Calculated properties

r2SCAN meta-GGA predicts that RbGa₃ in I4̄m2 has a mean electronic permittivity of 25.69. r2SCAN meta-GGA predicts that BaSrCaMgSi2O8 in P3m1 has a mean electronic permittivity of 3.16. r²SCAN+rVV10 and r²SCAN gives BaAg₂SnTe₃S in P1 a mean electronic permittivity of 8.61. r2SCAN meta-GGA predicts that SrAg2GeSe2S2 in C2 has a mean electronic permittivity of 6.59. r2SCAN meta-GGA predicts that N-Nb₂O₅ has a mean electronic permittivity of 4.88.